First-principles data

At the r2SCAN with HSE06 band edges level, an As monovacancy (V(As)) in BeSiAsP in I2₁2₁2₁, no. 24 shows a zero phonon line (hole capture at charge 0) of 0.84 eV, a relaxation energy (hole capture at charge 0) of 0.18 eV, a mean phonon energy (hole capture at charge 0) of 37 meV, a lower bound on the Huang Rhys factor (hole capture at charge 0) of 4.9, a classical barrier to nonradiative capture (hole capture at charge 0) of 0.62 eV and an emission peak if radiative (hole capture at charge 0) of 0.67 eV. At the r2SCAN with HSE06 band edges level, Ni on In's site in AgInS2 in Pna21 (remark: further charges may be stable) shows a zero phonon line (hole capture at charge -1) of 0.95 eV, a relaxation energy (hole capture at charge -1) of 0.20 eV, a mean phonon energy (hole capture at charge -1) of 28 meV, a lower bound on the Huang Rhys factor (hole capture at charge -1) of 7.0, a classical barrier to nonradiative capture (hole capture at charge -1) of 0.72 eV and an emission peak if radiative (hole capture at charge -1) of 0.75 eV. According to r2SCAN with HSE06 band edges, a La-on-Zr substitution (La(Zr)) in ferroelectric orthorhombic zirconium oxide has a zero phonon line (electron capture at charge 0) of 4.62 eV, a relaxation energy (electron capture at charge 0) of 1.23 eV, a mean phonon energy (electron capture at charge 0) of 69 meV, a lower bound on the Huang Rhys factor (electron capture at charge 0) of 17.8, a classical barrier to nonradiative capture (electron capture at charge 0) of 2.35 eV and an emission peak if radiative (electron capture at charge 0) of 3.39 eV. At the r2SCAN with HSE06 band edges level, a N-on-O substitution (N(O)) in MgSr₂TeO₆ in C2/m, no. 12 (8j, frac. coords. 0.02 0.26 0.28) shows a zero phonon line (hole capture at charge -1) of 2.37 eV, a relaxation energy (hole capture at charge -1) of 1.13 eV, a mean phonon energy (hole capture at charge -1) of 53 meV, a lower bound on the Huang Rhys factor (hole capture at charge -1) of 21.4, a classical barrier to nonradiative capture (hole capture at charge -1) of 0.34 eV and an emission peak if radiative (hole capture at charge -1) of 1.24 eV. According to r2SCAN with HSE06 band edges, an O monovacancy (V(O)) in Ti₃Ba₄O₁₀ in Fmm2, no. 42 (8c position, (x, y, z) = (0, 0.07, 0.52)) (remark: further charges may be stable) has a zero phonon line (hole capture at charge +1) of 3.28 eV, a relaxation energy (hole capture at charge +1) of 0.52 eV, a mean phonon energy (hole capture at charge +1) of 59 meV, a lower bound on the Huang Rhys factor (hole capture at charge +1) of 8.9, a classical barrier to nonradiative capture (hole capture at charge +1) of 3.64 eV and an emission peak if radiative (hole capture at charge +1) of 2.76 eV. According to r2SCAN with HSE06 band edges, antisite Ta on the Li sublattice (Ta(Li)) in TaLi₅O₅ in C2/m, no. 12 (Wyckoff 4i, at 0.29 0 0.15 in direct coordinates) (remark: further charges may be stable) has a zero phonon line (hole capture at charge +3) of 3.23 eV, a relaxation energy (hole capture at charge +3) of 1.29 eV, a mean phonon energy (hole capture at charge +3) of 64 meV, a lower bound on the Huang Rhys factor (hole capture at charge +3) of 20.1, a classical barrier to nonradiative capture (hole capture at charge +3) of 0.74 eV and an emission peak if radiative (hole capture at charge +3) of 1.94 eV. At the r2SCAN with HSE06 band edges level, a Ca monovacancy (V(Ca)) in SrCaC₂O₆ in Pmc2₁, no. 26 (remark: further charges may be stable) shows a zero phonon line (electron capture at charge -1) of 4.36 eV, a relaxation energy (electron capture at charge -1) of 1.22 eV, a mean phonon energy (electron capture at charge -1) of 77 meV, a lower bound on the Huang Rhys factor (electron capture at charge -1) of 15.9, a classical barrier to nonradiative capture (electron capture at charge -1) of 2.02 eV and an emission peak if radiative (electron capture at charge -1) of 3.14 eV. According to r2SCAN with HSE06 band edges, a N-on-O substitution (N(O)) in CaSi₂O₅ in P1̄, no. 2 (Wyckoff 2i, at 0.48 0.28 0.12 in direct coordinates) has a zero phonon line (electron capture at charge 0) of 4.92 eV, a relaxation energy (electron capture at charge 0) of 1.61 eV, a mean phonon energy (electron capture at charge 0) of 80 meV, a lower bound on the Huang Rhys factor (electron capture at charge 0) of 20.2 and an emission peak if radiative (electron capture at charge 0) of 3.31 eV.